crystal & symmetry & system & theory & result \\
\hline
monoclinic SrMg$_3$Zn & P2$_1$/m & - & r2SCAN & hyperbolic bandwidth 0.00 eV; mean ε2 over 800–2500 nm (interband only, no Drude term) 53 \\
orthorhombic MgCoSnO$_4$ & Imma & temperature: 600 K & r2SCAN+U & median mean free path of heat carriers 66 nm; v$_{median}$ of heat-carrying phonons 3.6 km/s; median τ$_{ph}$ (heat carriers) 17 ps \\
Cs3NaU2Te6 & C2/m & - & r2SCAN+rVV10 & calculated E$_g$ (with SOC) 0.06 eV \\
hexagonal Laves phase YOs$_2$ & - & (10$\bar{1}$1) facet, outermost layer half a layer of Os, subsurface YOs & r2SCAN & electron work function 3.27 eV \\
rhombohedral Ba$_2$Tc$_2$O$_3$(PO$_4$)$_2$ & R$\bar{3}$m & - & HSE06 & net spin moment 0.00 Bohr magnetons per atom \\
Ba2MgIn3 & Cm & - & r2SCAN & modulus of elasticity in shear 21.2 GPa; Young modulus 52.0 GPa; Poisson's ratio 0.23; crystallographic density D$_x$ 5.38 g cm⁻³; bulk modulus B 31.3 GPa; universal anisotropy 0.45 \\
monoclinic BeSiAsP & Cc & - & r2SCAN with spin–orbit coupling & largest principal value of the undoped σ/τ tensor at 600 K 3.5e-05 ×10¹⁸ per Ω m s; largest principal value of the undoped σ/τ tensor at 900 K 0.0046 ×10¹⁸ per Ω m s; second-highest principal conductivity over scattering time at 600 K without doping 2.8e-05 ×10¹⁸ per Ω m s; second-highest principal conductivity over scattering time at 900 K without doping 0.0039 ×10¹⁸ per Ω m s; intrinsic conductivity per relaxation time σ/τ at 600 K along the least conductive axis 2.3e-05 ×10¹⁸ per Ω m s; intrinsic conductivity per relaxation time σ/τ at 900 K along the least conductive axis 0.0032 ×10¹⁸ per Ω m s \\
LaFeRuGe2 & I-4m2 & - & r2SCAN & Ru-site V$_{zz}$ -1.58 ×10²¹ V/m²; quadrupole asymmetry parameter for ruthenium 0.26; Ru quadrupolar coupling magnitude 17.5 MHz; highest nuclear quadrupole resonance frequency of ruthenium 5.19 MHz; Ge-site V$_{zz}$ 8.57 ×10²¹ V/m²; quadrupole asymmetry parameter for germanium 0.09 \\
rhombohedral Mg$_2$AsPS$_6$ & R3 & - & MACE-MPA-0+D3(BJ) (machine-learned potential) & enthalpy of formation -0.76 eV/atom \\
BiAsO4 & I41/a & - & HSE06 & calculated direct gap E$_g$^dir 4.55 eV; calculated E$_g$ (with SOC) 3.84 eV; calculated lowest direct energy gap with spin–orbit effects 3.98 eV \\
chalcopyrite cadmium tin diarsenide & - & - & Boltzmann equation in r2SCAN+rVV10 & proportion of κ$_L$ due to wave-like phonon tunnelling at 300 K (Boltzmann equation, r2SCAN) 1.57 %; mean fractional phonon linewidth ⟨Γ/ω⟩ at T = 300 K from vdW-corrected r²SCAN 1.3 % \\
hexagonal CaIrAs & P$\bar{6}$m2 & - & SevenNet-l3i5 (machine-learned potential) & wavenumber of the lowest-lying optical phonon at the Brillouin zone centre (negative if imaginary) 47.13 cm-1 \\
triclinic Ca$_2$MoN$_3$ & P$\bar{1}$ & temperature: 300 K & r2SCAN & lattice thermal conductivity κ$_L$ of an individual 100 nm crystallite along the a axis 2.3 W/(m·K); lattice contribution to the thermal conductivity along b within one grain of size 100 nm 3.0 W/(m·K); lattice thermal conductivity κ$_L$ of an individual 100 nm crystallite along the c axis 2.8 W/(m·K) \\
skutterudite Sn$_3$Ir$_2$Te$_3$ & - & - & r2SCAN+rVV10 and r2SCAN & frequency ω of the strongest infrared-active mode 212 cm-1; intensity of the strongest IR band 382 km/mol; total intensity of the IR-active modes 1670 km/mol; largest ω$_{LO}$ among the polar modes 236 cm-1 \\
AuPO4 & C2/c & - & r2SCAN & modulus of elasticity in shear 18.5 GPa; Young modulus 46.7 GPa; Poisson's ratio 0.26; crystallographic density D$_x$ 5.70 g cm⁻³; bulk modulus B 24.6 GPa; universal anisotropy 12 \\
Mg4Ag2ZnGa2 & P-1 & - & r2SCAN & modulus of elasticity in shear 27.0 GPa; Young modulus 70.6 GPa; Poisson's ratio 0.30; crystallographic density D$_x$ 5.17 g cm⁻³; bulk modulus B 58.8 GPa; universal anisotropy 0.69 \\
NpOBr & R-3m & - & r2SCAN+rVV10 & distance to the convex hull 68 meV per atom; atomization energy per atom 5.94 eV/atom; crystallographic density D$_x$ 8.08 g cm⁻³; E$_{form}$ (SOC) -2.793 eV/atom \\
Ge3SiO8 & P3221 & Si 2p3/2 core level & HSE06 & core-level binding energy referenced to the VBM 98.33 eV \\
monoclinic BaRh$_2$Si$_2$ & P2$_1$/c & neutral V$_\text{Si}$ center, Wyckoff position 4e at (0.44, 0.65, 0.68), Si-rich limit & r2SCAN & defect formation enthalpy ΔH$_f$ 3.15 eV \\
monoclinic Zr$_4$AsTe$_5$ & C2/m & - & r2SCAN & enthalpy of formation -1.10 eV/atom \\
rhombohedral Hg$_2$SnSe$_2$ & R$\bar{3}$m & - & r2SCAN+rVV10 & volume per atom 24.9 Å³/atom \\
hexagonal LaRh$_3$PtB & P6/mmm & - & r2SCAN & modulus of elasticity in shear 67.9 GPa; Young modulus 182 GPa \\
trigonal KGaThCl$_6$ & P$\bar{3}$1c & - & r2SCAN with spin–orbit coupling & r2SCAN-calculated gap including spin-orbit effects 3.83 eV \\
rhombohedral AgSbSeS & R3m & - & r2SCAN+rVV10 & volume per atom 26.4 Å³/atom \\